First-principles data

formula; space group; theory; result
C8H4N4S2; #14; r2SCAN+rVV10; "conduction-band effective mass along b 1.4 m0; conduction-band effective mass along the bc-plane normal 1.8 m0; electron effective mass me* along the c direction 4.6 m0"
CuMgRhF6; #102; r2SCAN; "effective mass of conduction electrons within the a–b plane 2.7 m0; electron effective mass me* along the c direction 20 m0"